First-principles data

With LDA, we obtain for Ge at the Ga position (10-fold site) in orthorhombic Sc₃Cu₂Ga₃ in Cmcm, #63 (1/18 substitution) a density of states N(E) averaged over approximately E_F ± 0.4 eV of 0.677 states/eV per atom.
With HSE06, we obtain for Mg2AgAu3Hg10 in Cm (on the lattice of Mg2AgAu3Zn10) (remark: doubtful) a density of states N(E) averaged over approximately E_F ± 0.4 eV of 0.206 states/eV per atom.
Calculations on Fe3Ru in P63/mmc with LDA yield a density of states N(E) averaged over approximately E_F ± 0.4 eV of 1.160 states/eV per atom.
Calculations on a neutral Sc vacancy in tetragonal ScFe₄Si₂ in P4₂/mnm, #136 (28-atom simulation cell) with r²SCAN (remark: doubtful: it relaxed to a cell whose proportions differ from the given one's by over 8%) yield a density of states N(E) averaged over approximately E_F ± 0.4 eV of 0.641 states/eV per atom, a spin polarization near E_F of -26.33 %, a total magnetic moment per cell of 36.79 Bohr magnetons and a largest local magnetic moment (spin contribution) of 2.555 Bohr magnetons.
Calculations on hexagonal Ta₄ZnGaC₂ in P6̄m2, #187 with HSE06 yield a density of states N(E) averaged over approximately E_F ± 0.4 eV of 0.302 states/eV per atom.
With r²SCAN+rVV10, we obtain for MgZrRuRh in P4mm a density of states N(E) averaged over approximately E_F ± 0.4 eV of 0.443 states/eV per atom.
With SG4, we obtain for tetragonal Ca₂MgPd₃Sb₄ in P4̄m2, #115 a density of states N(E) averaged over approximately E_F ± 0.4 eV of 0.366 states/eV per atom.
With GGA-PBEsol, we obtain for O substituting for F (site 1 of 5) in NaZr2TiF11 in C2/m (1 in 22) a density of states N(E) averaged over approximately E_F ± 0.4 eV of 0.264 states/eV per atom, a spin polarization near E_F of 98.35 %, a total magnetic moment per cell of 3 Bohr magnetons and a largest local magnetic moment (spin contribution) of 1.055 Bohr magnetons.